Computed values

At the r2SCAN+rVV10 shifted to the HSE06 gap level, ScI3 (R-3) shows a static refractive index n(0) of 2.24, an optical permittivity ε_opt of 5.02, a real refractive index (589 nm) of 2.40, an optical birefringence (λ → ∞) of 0.055, an optical birefringence at 589 nm of 0.082 and a constringence of 9.2.

According to r2SCAN shifted to the HSE06 gap, SrWO4 (P4/nbm, No. 125) has a static refractive index n(0) of 1.93, an optical permittivity ε_opt of 3.71, a real refractive index (589 nm) of 1.96, an optical birefringence (λ → ∞) of 0.068, an optical birefringence at 589 nm of 0.073 and a constringence of 39. Experiment gives SrWO4 (scheelite, I41/a) a refractive index of 1.8853 (single crystal, at 589.3 nm, along c, minimum deviation prism).